{"compound": "Y3TiCo8", "space_group": "R3m", "method": "PBEsol+DMFT", "γ [mJ/(mol K²)]": 45.98}
{"compound": "Nb6WSi", "space_group": "Pm-3", "method": "PBEsol+DMFT", "γ [mJ/(mol K²)]": 11.040}
{"compound": "NiAl₆ intermetallic", "space_group": "P1̄, triclinic", "method": "PBEsol+DMFT", "γ [mJ/(mol K²)]": 5.803}
{"compound": "Sc₅Ni₄Ga intermetallic", "space_group": "P4/mmm, tetragonal", "method": "PBEsol+DMFT", "γ [mJ/(mol K²)]": 17.05}
{"compound": "Ti₂TaBi intermetallic", "space_group": "P4/mmm, tetragonal", "method": "PBEsol+DMFT", "γ [mJ/(mol K²)]": 8.460}
{"compound": "Ni₂Se (nickel selenide)", "space_group": "Cmcm, orthorhombic", "method": "PBEsol+DMFT", "γ [mJ/(mol K²)]": 12.315}
{"compound": "MoCo₂ intermetallic", "space_group": "P6₃/mmc, hexagonal", "method": "PBEsol+DMFT", "γ [mJ/(mol K²)]": 11.361}
{"compound": "Cu₅NiCo₂ intermetallic", "space_group": "I4/mmm, tetragonal", "method": "PBEsol+DMFT", "γ [mJ/(mol K²)]": 129.20}
{"compound": "V₂CSn MAX phase", "space_group": "P6₃/mmc, hexagonal", "method": "PBEsol+DMFT", "γ [mJ/(mol K²)]": 8.508}
{"compound": "Ru2Ni3Cu2", "space_group": "R-3m", "method": "PBEsol+DMFT", "γ [mJ/(mol K²)]": 55.482}
{"compound": "Ta₂NbC₂ (tantalum niobium carbide)", "space_group": "C2/c, monoclinic", "method": "PBEsol+DMFT", "γ [mJ/(mol K²)]": 4.185}
{"compound": "NiAgAl₂ intermetallic", "space_group": "R3m, rhombohedral", "method": "PBEsol+DMFT", "γ [mJ/(mol K²)]": 4.320}
{"compound": "Mn₃B₄ (manganese boride)", "space_group": "Immm, orthorhombic", "system": "at 8 GPa", "method": "PBEsol+DMFT", "γ [mJ/(mol K²)]": 86.45}
{"compound": "Co₂AgAl intermetallic", "space_group": "P3m1, trigonal", "system": "+2% uniaxial strain along [1-100]", "method": "PBEsol+DMFT", "γ [mJ/(mol K²)]": 62.20}
{"compound": "Fe₄Al₃Si (iron aluminum silicide)", "space_group": "P4/mmm, tetragonal", "method": "PBEsol+DMFT", "γ [mJ/(mol K²)]": 34.616}
{"compound": "Nb2CuCS2", "space_group": "P3m1", "method": "PBEsol+DMFT", "γ [mJ/(mol K²)]": 4.374}
{"compound": "VOsPt₂ intermetallic", "space_group": "P4/mmm, tetragonal", "method": "PBEsol+DMFT", "γ [mJ/(mol K²)]": 13.160}
{"compound": "ReRh₂ intermetallic", "space_group": "Immm, orthorhombic", "method": "PBEsol+DMFT", "γ [mJ/(mol K²)]": 5.835}
{"compound": "Mn₄GeC₂As", "space_group": "P6̄m2, hexagonal", "method": "PBEsol+DMFT", "γ [mJ/(mol K²)]": 125.60}
{"compound": "Ni₃PtAl₈ intermetallic", "space_group": "Pm3̄m, cubic", "method": "PBEsol+DMFT", "γ [mJ/(mol K²)]": 11.16}
{"compound": "Lu₂Pd₂Si (lutetium palladium silicide)", "space_group": "Immm, orthorhombic", "method": "PBEsol+DMFT", "γ [mJ/(mol K²)]": 6.830}
{"compound": "Fe₂Mn intermetallic", "space_group": "C2/m, monoclinic", "method": "PBEsol+DMFT", "γ [mJ/(mol K²)]": 25.362}
{"compound": "VZn₂Ga intermetallic", "space_group": "C2/m, monoclinic", "method": "PBEsol+DMFT", "γ [mJ/(mol K²)]": 4.228}
{"compound": "half-Heusler NiTiSb", "method": "PBEsol+DMFT", "γ [mJ/(mol K²)]": 8.523}